DFT results

Formula & Symmetry & Functional & Remark & Second harmonic generation (SHG) coefficient d$_{14}$ [pm/V] \\
\hline
tetragonal Hg$_3$BeS$_4$ & I$\bar{4}$2m, No. 121 & DFT-r2SCAN & signs depend on the cell's orientation & -53.4 \\